Calculated properties

| crystal | space group | functional | result | experiment |
|---|---|---|---|---|
| orthorhombic As4 Ba2 Sr1 | Fdd2 | r2SCAN+rVV10 | hole eff. mass (a direction) 1.2 mₑ; effective mass of holes in the c direction 1.8 mₑ; hole mass along the b-axis 1.9 mₑ | - |
| triclinic C₁₉H₁₅ClN₂O | P-1 | r2SCAN+rVV10 | mh* at 17° from [10−1] 6.7 mₑ; hole mass mh at 12° off the b-axis 29 mₑ | - |
| monoclinic P2 Sc1 Se7 Tl1 | C2 | r2SCAN+rVV10 | hole effective mass along [101] 0.58 mₑ; hole mass along the b-axis 2.6 mₑ; mh* at 17° from [10−1] 6.8 mₑ | - |
| monoclinic H6 N3 O1 P1 | P2₁/c | r2SCAN+rVV10 | hole band mass in a direction inclined at 16° to [001] 3.1 mₑ; hole mass along the b-axis 6.3 mₑ; mh* (16° from a*) 14 mₑ | - |
| monoclinic SrV₂(PO₄)₂·2H₂O | C2/m | r2SCAN+U | effective mass of holes at 5° to the a-axis 5.8 mₑ; hole mass along the b-axis 12 mₑ; effective hole mass along a direction tilted 5° from the normal to the a–b plane 20 mₑ | - |
| orthorhombic C₇H₇BrSe | Pna2₁ | r2SCAN+rVV10 | hole mass along the b-axis 3.4 mₑ; hole eff. mass (a direction) 10 mₑ; effective mass of holes in the c direction 11 mₑ | - |
| monoclinic Ag1 Li5 Se3 | C2/c | DFT (r2SCAN) | effective mass of holes in the c direction 0.38 mₑ; hole mass along the b-axis 1.2 mₑ; hole effective mass along a* 5.4 mₑ | - |
| triclinic MgIn₂Se₄ (magnesium indium selenide) | P-1 | r2SCAN+rVV10 | mh* at 5° from [110] 0.81 mₑ; mh* at 3° from [1−10] 0.94 mₑ; mh* (⊥ ab plane) 32 mₑ | - |
| rhombohedral N3 W1 Y1 | R3c | DFT (r2SCAN) | mh (∥ ab) 1.5 mₑ; effective mass of holes in the c direction 1.5 mₑ | - |
| MnNb(PO4)2 | P21/m | r2SCAN+U | hole eff. mass (a direction) 4.5 mₑ; mh* (⊥ ab plane) 14 mₑ; hole mass along the b-axis 21 mₑ | - |
| monoclinic B2 Li1 O6 P1 | C2/c | DFT (r2SCAN) | effective hole mass along a direction tilted 8° from the normal to the a–b plane 1.3 mₑ; effective mass of holes at 8° to the a-axis 2.4 mₑ; hole mass along the b-axis 2.9 mₑ | - |
| monoclinic Br3 Gd5 O10 Se2 | C2/m | DFT (r2SCAN) | hole mass along the b-axis 4.5 mₑ; effective mass of holes at 16° to the a-axis 6.7 mₑ; effective hole mass along a direction tilted 16° from the normal to the a–b plane 15 mₑ | - |
| GaTe | R3m | r2SCAN+rVV10 | mh (∥ ab) 0.89 mₑ; effective mass of holes in the c direction 0.12 mₑ | GaTe (monoclinic, C2/m): hole mass = 1.34 m_e |
| ilmenite-type magnesium metastannate | - | DFT (r2SCAN) | mh (∥ ab) 2.5 mₑ; effective mass of holes in the c direction 3.3 mₑ | - |
| tetragonal KNbF₆ (potassium hexafluoroniobate) | P4₂/mcm | DFT (r2SCAN) | mh (∥ ab) 16 mₑ; effective mass of holes in the c direction 8.7 mₑ | - |
| monoclinic C₁₅H₁₀AgN₅O₄ | P2₁ | r2SCAN+rVV10 | hole eff. mass (a direction) 2.1 mₑ | - |
| monoclinic Mn1 Mo2 O8 Rb1 | C2/m | r2SCAN+U | hole eff. mass (a direction) 4.5 mₑ; hole mass along the b-axis 13 mₑ | - |
| triclinic C₁₀H₃₂CuN₂O₁₄P₄ | P-1 | r2SCAN+rVV10 | mh* at 17° from [1−1−1] 46 mₑ | - |
| tetragonal Ce1 Cl2 La1 O2 | P4mm | r2SCAN+U | mh (∥ ab) 22 mₑ | - |
| monoclinic MoO₃ (molybdenum trioxide) | Pc | r2SCAN+rVV10 | effective mass of holes in the c direction 1.4 mₑ; hole mass along the b-axis 2.1 mₑ | - |
| monoclinic Be2 K2 Mg1 Se4 | C2/m | DFT (r2SCAN) | hole mass along the b-axis 0.30 mₑ; mh* (3° from a*) 7.6 mₑ; hole band mass in a direction inclined at 3° to [001] 18 mₑ | - |
| monoclinic Ge2 O7 Sc1 Sm1 | C2 | DFT (r2SCAN) | mh* at 8° from [10−1] 1.1 mₑ; mh* at 13° from [101] 4.5 mₑ; hole mass along the b-axis 7.5 mₑ | - |
| trigonal Al1 O6 Pa1 V1 | P312 | DFT (r2SCAN) | mh (∥ ab) 4.9 mₑ; effective mass of holes in the c direction 23 mₑ | - |
| Li2TlCrF6 | C2/c | r2SCAN+U | hole mass along the b-axis 3.7 mₑ; mh* at 25° from [10−1] 8.5 mₑ; mh* at 7° from [101] 9.7 mₑ | - |
| monoclinic Cd3 Cl8 In2 | C2/m | r2SCAN+rVV10 | mh* (9° from a*) 1.2 mₑ; hole mass along the b-axis 3.0 mₑ; hole band mass in a direction inclined at 9° to [001] 3.3 mₑ | - |
| triclinic Ag2 Ba1 Br8 Os1 | P-1 | r2SCAN+rVV10 | effective hole mass along a direction tilted 7° from the normal to the a–b plane 2.1 mₑ; mh* at 7° from [110] 3.9 mₑ; mh* at 3° from [1−10] 25 mₑ | - |
| orthorhombic Er2 F3 Li1 O8 S2 | Pbcn | DFT (r2SCAN) | effective mass of holes in the c direction 11 mₑ; hole mass along the b-axis 22 mₑ; hole eff. mass (a direction) 39 mₑ | - |
| In2Nb6VCl18 | R-3 | r2SCAN+U | mh (∥ ab) 0.97 mₑ; effective mass of holes in the c direction 0.55 mₑ | - |
| monoclinic Al1 La2 O6 Sc1 | P2₁/c | DFT (r2SCAN) | hole band mass in a direction inclined at 8° to [001] 1.2 mₑ; hole mass along the b-axis 2.2 mₑ; mh* (8° from a*) 5.9 mₑ | - |
| hexagonal Cs1 Ga1 O4 Si1 | P6₃ | DFT (r2SCAN) | mh (∥ ab) 25 mₑ; effective mass of holes in the c direction 2.4 mₑ | - |
| trigonal Fe1 O6 Sb1 Ti1 | P-31c | r2SCAN+U | mh (∥ ab) 4.4 mₑ; effective mass of holes in the c direction 1.1 mₑ | - |
| monoclinic BiCl (bismuth monochloride) | C2/m | r2SCAN+rVV10 | effective mass of holes at 13° to the a-axis 0.21 mₑ; hole mass along the b-axis 0.91 mₑ; effective hole mass along a direction tilted 13° from the normal to the a–b plane 1.0 mₑ | - |